Simulation summary

Task: estimate the DFT-r2SCAN result for Mg6Ir5Zn (Cmmm, No. 65).
Answer: width of the hyperbolic region 0.00 eV and average imaginary part of the interband relative permittivity (800–2500 nm) 42